DFT results

[r²SCAN+D3(BJ)-ATM+SOC] CsVN₂ (Fd3̄m): volume of the unit cell (Z = 8) = 571.6 Å³
[PET-OMat-S (machine-learned potential)] CsP2BiSe6 (P21): conventional cell volume = 643.4 Å³, number of formula units Z = 2
[MACE-MPA-0+D3(BJ) (machine-learned potential)] GaAlAs₂ (Pmn2₁): cell volume = 182.5 Å³, number of formula units Z = 2
[r2SCAN] CrFeCoGe (I4̄m2): cell volume V = 94.32 Å³, number of formula units Z = 2
[HSE06] RuPt₂Zn (I4̄m2): cell volume V = 114.2 Å³, number of formula units Z = 2
[r2SCAN] CaIn₁₂Sn₆ (R3̄): unit-cell volume (hexagonal axes, Z = 3) = 1603 Å³
[PBEsol] ZrV2WN2 (P21/m): volume of the unit cell = 139.3 Å³, number of atoms in the cell = 12
[r2SCAN] CaZr3Rh4 (R-3m): unit cell volume (hexagonal axes) = 438.5 Å³, number of atoms in the cell = 24
[PBEsol] Hf5Zr3Pt2Cu2 (Cm): volume of the unit cell = 449.6 Å³, number of formula units Z = 2
[PBEsol] Ba₂LaAsO₆ (Fm3̄m): conventional cell volume (Z = 4) = 586.0 Å³, volume per atom = 14.65 Å³
[PBEsol] Hf₂ZrTiO₈ (Cm): cell volume V = 318.8 Å³, number of formula units Z = 2, volume per atom = 13.29 Å³
[r2SCAN] Sr₄Ta₃O₁₀ (I4/mmm): unit cell volume = 465.8 Å³, number of formula units Z = 2
[PBEsol] AgIn2AsSe2 (I-4m2): unit cell volume = 332.0 Å³, number of formula units Z = 2
[PBE] WSiC₂ (R3m): unit cell volume (hexagonal axes, Z = 3) = 141.1 Å³, volume per atom = 11.76 Å³
[r²SCAN+U] Ra₃MnO₅ (I4/mcm): cell volume V = 676.4 Å³, number of atoms in the cell = 36
[r2SCAN] MgPd₃Te₄ (P3̄m1): unit cell volume = 181.8 Å³, number of atoms in the cell = 8, volume per atom = 22.72 Å³
[PBEsol] Cu₂ZnSnS₄ (Ama2): volume of the conventional unit cell (32 atoms) = 625.5 Å³, volume per atom = 19.55 Å³
[r2SCAN] Al2AsP (P-4m2): unit-cell volume (4 atoms) = 86.89 Å³
[PET-OMat-S (machine-learned potential)] In₃BP₄ (P4̄3m): conventional cell volume (Z = 1) = 175.1 Å³
[PBEsol] Ag₃NbSe₄ (P4̄3m): volume of the unit cell = 225.1 Å³, number of formula units Z = 1, volume per atom = 28.14 Å³
[PET-OMAD-S (machine-learned potential)] NiAs-type TiS: unit cell volume = 57.01 Å³, number of formula units Z = 2
[r2SCAN] CuHgSI (Pna21): unit cell volume (16 atoms) = 424.3 Å³, volume per atom = 26.52 Å³
[PBEsol] Cs₂ScAgBr₆ (Fm3̄m): unit cell volume (40 atoms) = 1280 Å³, volume per atom = 32.00 Å³
[rVV10] Pb₄NF₄Cl (Cm): volume of the unit cell = 447.0 Å³, number of formula units Z = 2
[PET-OMat-S (machine-learned potential)] Mg₄ZnTe₅ (R3̄m): unit cell volume (hexagonal axes, 30 atoms) = 786.5 Å³
[r2SCAN] Hf₃O₅(TeO₃) (P3̄): unit cell volume = 324.7 Å³, number of formula units Z = 2
[Stillinger-Weber (force field)] Hg2ZnS2Se (P3m1): cell volume = 145.4 Å³, number of atoms in the cell = 6
[PBEsol] BaLa₂MgS₅ (I4/mcm): volume of the conventional unit cell = 862.7 Å³, number of atoms in the cell = 36
[PBEsol] Ba₄Rh₂AgAuN₂ (I4/mmm): unit cell volume = 481.7 Å³, number of atoms in the cell = 20, volume per atom = 24.09 Å³
[PBEsol] TiRuPtAl (P4mm): unit-cell volume = 56.97 Å³, number of formula units Z = 1
[r2SCAN] Mg2Cd2TeS3 (Cm): unit cell volume = 422.1 Å³, number of formula units Z = 2, volume per atom = 26.38 Å³
[r2SCAN] YV6W (P4/nmm): unit-cell volume (16 atoms) = 255.8 Å³, volume per atom = 15.99 Å³